First-principles data

CrFe4 (C2/m, #12)
functional: DFT-PBEsol
remark: another spin order may be lower
magnetic moment per formula unit: 7.90 μB